## SnGe<sub>2</sub> [#74]
MACE-MPA-0 (machine-learned potential) results
unit cell volume: 324.6 Å³
number of atoms in the cell: 12
volume per atom: 27.05 Å³

## NaMg<sub>2</sub>InS<sub>4</sub> [#121]
r2SCAN meta-GGA results
volume of the unit cell (Z = 2): 393.0 Å³

## Nb2P3 [P-6m2]
r2SCAN+SOC results
unit cell volume: 85.03 Å³
number of formula units Z: 1

## Ni [Im-3m]
r2SCAN meta-GGA results
volume of the conventional unit cell (2 atoms): 21.20 Å³

## TiPtCuZn [I-4m2]
vdW-DF results
unit cell volume: 121.2 Å³
number of atoms in the cell: 8
volume per atom: 15.15 Å³

## HgAl2SnO6 [R-3]
r2SCAN meta-GGA results
unit-cell volume (hexagonal axes): 378.8 Å³
number of atoms in the cell: 30
volume per atom: 12.63 Å³

## Li2RhO2F [P-3m1]
SCAN+rVV10 results
cell volume V (6 atoms): 53.44 Å³

## Ba<sub>2</sub>TiBiSe<sub>6</sub> [#148]
PET-OMat-S (machine-learned potential) results
unit cell volume (hexagonal axes, 30 atoms): 894.1 Å³